Crystal; Space group; Functional; Formation energy [eV/atom]
CsWO3F; P1; r2SCAN; -2.60
Hf4TiSi3O16; Cm; r²SCAN+rVV10; -3.50
LiMnF3; R3c; r²SCAN+U; -3.03
Ti2TaRu3; P4/mmm; PET-OMat-S (machine-learned potential); -0.61